Calculated properties

Formula	Symmetry	Functional	Remark	Total spin moment [μB per formula unit]
BiMnVO5	P-1, #2	r2SCAN+U	-	0.00
Ba15Zr4Ti12GeO48	Cm, #8	HSE06	-	0.00
Li3CuNi2O6	C2/m	r2SCAN+U	-	0.00
TaRh2B2	P3_1, #144	r2SCAN	-	0.00
La3ScO6	R-3	r2SCAN	-	0.00
Nb11RuSi24	C222, #21	r2SCAN	-	0.00
Rb3LaBr6	R-3c	r2SCAN+rVV10	-	0.00
V4CoRu3	Im-3m, #229	r2SCAN	another spin order may be lower	4.22
LiHfOs2H6	Fm-3m, #225	r2SCAN	-	0.00
FeMnCoNi	Pmmm, #47	PBE	another spin order may be lower	8.66
AuSnO(BO3)	Cmcm	r2SCAN+rVV10	-	0.00
hexagonal potassium bismuthide	P6_3/mmc, #194	optB86b-vdW	-	0.00
AgHg2AlO4	P2/c, #13	PBEsol	-	0.00
CsCoSi3O8	C2, #5	r2SCAN	-	0.00
Ti2CdB2	P63/mmc	r2SCAN	-	0.00
Sc2Hf2ZrPt5	Cmcm, #63	r2SCAN	-	0.00